With r²SCAN, we obtain for Zr2VRh (P4/mmm, tetragonal) an energy above the convex hull of 4 meV atom⁻¹, an E_coh of 5.83 eV/atom, a density of states at the Fermi level of 0.88 per eV per atom, a bare Sommerfeld coefficient of 8.28 mJ/(mol K²) and a density ρ of 7.64 g/cm³.

With r2SCAN+rVV10, we obtain for amorphous Ge19Te42S39 (remark: a learned potential made the glass; the alloy has partly unmixed) a vibrational entropy at 300 K of 4.80 k_B per atom and a zero-point energy per atom of 31.2 meV atom⁻¹.

With r2SCAN+rVV10, we obtain for Y8GeTe4Se3 (R-3m, rhombohedral) an energy above the convex hull of 13 meV atom⁻¹, an E_coh of 5.30 eV/atom, a density of states at the Fermi level of 0.40 per eV per atom, a bare Sommerfeld coefficient of 15.2 mJ/(mol K²), a density ρ of 5.99 g/cm³ and a formation energy E_f calculated with spin–orbit coupling (SOC) of -1.740 eV/atom.

With PET-OMAD-S (machine-learned potential), we obtain for Sc2S3 (C2/c) a wavenumber of the lowest-lying optical phonon at the Brillouin zone centre (negative if imaginary) of 112.0 cm⁻¹, a mean coefficient of linear thermal expansion at T = 300 K of 12.85 ppm/K, a Grüneisen γ(300 K) of 1.259, an isobaric heat capacity C_p at T = 300 K of 113.95 J/(mol K) and a S(298.15 K) of 131.30 J/(mol K). When Sc2S3 (Fddd) is measured, the standard entropy is 29.5 cal/(mol K) (298 K).

With PBEsol+DMFT, we obtain for TiCo2Al2 (R3m, rhombohedral) (uniaxially strained by -3% along [0001]) a Sommerfeld coefficient γ of 23.625 mJ/(mol K²).

Calculations on La3Ni3Si (C2/m, monoclinic) with r²SCAN yield an energy above the convex hull of 44 meV atom⁻¹, an E_coh of 4.79 eV/atom, a density of states at the Fermi level of 0.79 per eV per atom, a bare Sommerfeld coefficient of 13.02 mJ/(mol K²) and a density ρ of 6.70 g/cm³.

With r²SCAN, we obtain for LaMg2Cu (Cmcm, orthorhombic) an energy above the convex hull of 0.0 meV atom⁻¹, an E_coh of 2.98 eV/atom, a density of states at the Fermi level of 0.53 per eV per atom, a bare Sommerfeld coefficient of 4.96 mJ/(mol K²) and a density ρ of 4.45 g/cm³.

With PBEsol+DMFT, we obtain for W2CoPt (I4/mmm, tetragonal) a Sommerfeld coefficient γ of 9.976 mJ/(mol K²).

Calculations on K2LiMnAs2 (Ibam, orthorhombic) with r2SCAN+rVV10 yield an energy above the convex hull of 14 meV atom⁻¹, an E_coh of 2.84 eV/atom, a density of states at the Fermi level of 0.21 per eV per atom, a bare Sommerfeld coefficient of 2.94 mJ/(mol K²) and a density ρ of 3.25 g/cm³.

Calculations on Sr3In4Ge2 (C2/m) with r²SCAN yield an energy above the convex hull of 37 meV atom⁻¹, an E_coh of 3.09 eV/atom, a density of states at the Fermi level of 0.19 per eV per atom, a bare Sommerfeld coefficient of 4.14 mJ/(mol K²) and a density ρ of 5.61 g/cm³.

With r²SCAN, we obtain for Ni4Pd15Au (P4/mmm, tetragonal) an energy above the convex hull of 32 meV atom⁻¹, an E_coh of 4.17 eV/atom, a density of states at the Fermi level of 1.00 per eV per atom, a bare Sommerfeld coefficient of 47.2 mJ/(mol K²), a density ρ of 11.68 g/cm³ and a formation energy E_f calculated with spin–orbit coupling (SOC) of 0.003 eV/atom.

Calculations on Ba(ClO3)2 (Fdd2, orthorhombic) with r²SCAN yield a vibrational entropy at 50 K of 36.0 J/(mol K), a vibrational entropy at 100 K of 93.6 J/(mol K), a vibrational entropy at 200 K of 176.4 J/(mol K), a vibrational entropy at 298 K of 235.8 J/(mol K), a vibrational entropy at 600 K of 363.6 J/(mol K) and a vibrational entropy at 1000 K of 469.8 J/(mol K). In the lab, Ba(ClO3)2 (phase not stated) shows a standard entropy of 231 J/(mol K) (298 K).

With harmonic phonons (r2SCAN, with PBEsol+U's Born charges), we obtain for MgVO2 (R-3m, rhombohedral) a constant-volume heat capacity at 298 K (r2SCAN, harmonic approximation) of 75.6 J/(mol K).

Calculations on the (001) surface of HfZrCoAs (P21/m) (14.0 Å film) with PBEsol+DMFT yield a Sommerfeld coefficient γ of 10.168 mJ/(mol K²).

Calculations on Y6PtIn2 (P-62m, hexagonal) with r²SCAN yield an energy above the convex hull of 14 meV atom⁻¹, an E_coh of 4.58 eV/atom, a density of states at the Fermi level of 0.66 per eV per atom, a bare Sommerfeld coefficient of 14.04 mJ/(mol K²), a density ρ of 6.25 g/cm³ and a formation energy E_f calculated with spin–orbit coupling (SOC) of -0.669 eV/atom.

Calculations on amorphous Ge42Si14Te27Se17 (at.%) with r2SCAN+rVV10 (remark: a learned potential made the glass) yield a vibrational entropy at 300 K of 4.65 k_B per atom and a zero-point energy per atom of 30.0 meV atom⁻¹.

With r²SCAN, we obtain for La3Rh4Ge4 (Immm, orthorhombic) an energy above the convex hull of 0.0 meV atom⁻¹, an E_coh of 5.45 eV/atom, a density of states at the Fermi level of 0.48 per eV per atom, a bare Sommerfeld coefficient of 12.5 mJ/(mol K²) and a density ρ of 8.24 g/cm³. When it is measured, the density is 8.32 g/cm³ (U3Ni4Si4 type).

Calculations on Ru2NiAl3 (Cmmm, orthorhombic) with PBEsol+DMFT yield a Sommerfeld coefficient γ of 3.648 mJ/(mol K²).

Calculations on Co3CuN (Pm-3m, cubic) with r²SCAN yield a vibrational entropy at 50 K of 6.5 J/(mol K), a vibrational entropy at 100 K of 33.0 J/(mol K), a vibrational entropy at 200 K of 85.5 J/(mol K), a vibrational entropy at 298 K of 124.0 J/(mol K), a vibrational entropy at 600 K of 202.5 J/(mol K) and a vibrational entropy at 1000 K of 264.0 J/(mol K).

With r²SCAN, we obtain for Sc2GeAs (R-3m, rhombohedral) an energy above the convex hull of 127 meV atom⁻¹, an E_coh of 4.82 eV/atom, a density of states at the Fermi level of 0.43 per eV per atom, a bare Sommerfeld coefficient of 4.00 mJ/(mol K²) and a density ρ of 4.76 g/cm³.

With r²SCAN, we obtain for Au8Al3 in which tin replaces 6 of 12 aluminum atoms (remark: it fails the test of stability) a relative volume of formation of -0.12 %, a formation energy relative to the pure elements of -0.1458 eV/atom and an energy relative to the lowest-energy decomposition products of 0.0515 eV/atom.

Calculations on CuGaRhO4 (P4122) with r²SCAN yield an energy above the convex hull of 31 meV atom⁻¹, an E_coh of 4.62 eV/atom, a density of states at the Fermi level of 0.10 per eV per atom, a bare Sommerfeld coefficient of 1.61 mJ/(mol K²) and a density ρ of 6.75 g/cm³.

With r²SCAN, we obtain for RhO(OH) (Pmn21, orthorhombic) a vibrational entropy at 50 K of 1.2 J/(mol K), a vibrational entropy at 100 K of 7.2 J/(mol K), a vibrational entropy at 200 K of 25.2 J/(mol K), a vibrational entropy at 298 K of 43.6 J/(mol K), a vibrational entropy at 600 K of 89.6 J/(mol K) and a vibrational entropy at 1000 K of 132.0 J/(mol K).

Calculations on CuAlS2 (C2) with GGA-PBEsol yield a wavenumber of the lowest-lying optical phonon at the Brillouin zone centre (negative if imaginary) of 47.61 cm⁻¹, a Grüneisen γ(300 K) of 0.054, an isobaric heat capacity C_p at T = 300 K of 86.68 J/(mol K) and a S(298.15 K) of 118.60 J/(mol K).

With r2SCAN+rVV10, we obtain for rock-salt CsH (Fm-3m) a constant-volume heat capacity at 50 K of 21.8 J/(mol K), a constant-volume heat capacity at 100 K of 24.8 J/(mol K), a constant-volume heat capacity at 200 K of 32.8 J/(mol K), a constant-volume heat capacity at 298 K of 39.2 J/(mol K), a constant-volume heat capacity at 600 K of 46.6 J/(mol K) and a constant-volume heat capacity at 1000 K of 48.6 J/(mol K). Experiment gives it a heat capacity of 40.6 J/(mol K) (298 K).

Calculations on Mg2Pd3Pt4 (C2/m, monoclinic) with r²SCAN yield an energy above the convex hull of 34 meV atom⁻¹, an E_coh of 4.75 eV/atom, a density of states at the Fermi level of 0.70 per eV per atom, a bare Sommerfeld coefficient of 14.85 mJ/(mol K²), a density ρ of 13.91 g/cm³ and a formation energy E_f calculated with spin–orbit coupling (SOC) of -0.466 eV/atom.

Calculations on Y3Rh8Cu (R3m, rhombohedral) with r²SCAN yield an energy above the convex hull of 58 meV atom⁻¹, an E_coh of 5.52 eV/atom, a density of states at the Fermi level of 0.65 per eV per atom, a bare Sommerfeld coefficient of 18.2 mJ/(mol K²) and a density ρ of 9.41 g/cm³.

Calculations on BCT-ZnO with r2SCAN, quasi-harmonic to first order, at constant pressure, with the electrons' part, if any yield a C_p(300 K) from r2SCAN of 40.2 J/(mol K). As measured, ZnO (wurtzite, P63mc) has a heat capacity of 40.2 J/(mol K) (298 K).

Calculations on MgZr2Ga2 (P4/mbm, tetragonal) with r²SCAN yield an energy above the convex hull of 8 meV atom⁻¹, an E_coh of 4.33 eV/atom, a density of states at the Fermi level of 0.32 per eV per atom, a bare Sommerfeld coefficient of 3.75 mJ/(mol K²) and a density ρ of 5.96 g/cm³.

Calculations on Ag2Po (P21/c, monoclinic) with r²SCAN yield an energy above the convex hull of 7 meV atom⁻¹, an E_coh of 2.64 eV/atom, a density of states at the Fermi level of 0.06 per eV per atom, a bare Sommerfeld coefficient of 0.42 mJ/(mol K²), a density ρ of 9.65 g/cm³ and a formation energy E_f calculated with spin–orbit coupling (SOC) of 0.047 eV/atom.

With r2SCAN+U, we obtain for BiCoIrO6 (P42nm, tetragonal) a constant-volume heat capacity at 50 K of 26.1 J/(mol K), a constant-volume heat capacity at 100 K of 71.1 J/(mol K), a constant-volume heat capacity at 200 K of 136.8 J/(mol K), a constant-volume heat capacity at 298 K of 172.8 J/(mol K), a constant-volume heat capacity at 600 K of 208.8 J/(mol K) and a constant-volume heat capacity at 1000 K of 218.7 J/(mol K).

With r²SCAN, we obtain for Na4ScNp3N8 (C2/m) an E_coh of 4.88 eV/atom, a density of states at the Fermi level of 0.04 per eV per atom, a bare Sommerfeld coefficient of 1.4 mJ/(mol K²), a density ρ of 7.10 g/cm³ and a formation energy E_f calculated with spin–orbit coupling (SOC) of -1.187 eV/atom.